Calculated properties

Sc4GeAs2P in P2/m by DFT-r2SCAN => average Bader charge of Sc 1.65 e, average Bader charge of Ge -1.58 e, average Bader charge of As -1.63 e, average Bader charge of P -1.75 e
cubic Ba2RhPaO6 in Fm-3m by DFT-r2SCAN => average Bader charge of Ba 1.59 e, average Bader charge of Rh 1.40 e, average Bader charge of Pa 2.81 e, average Bader charge of O -1.23 e
Mg2Pt2Zn in Immm by DFT-r2SCAN => average Bader charge of Mg 1.61 e, average Bader charge of Pt -1.76 e, average Bader charge of Zn 0.31 e
CaGe2F6 in C2/c by DFT-r2SCAN => average Bader charge of Ca 1.72 e, average Bader charge of Ge 1.48 e, average Bader charge of F -0.78 e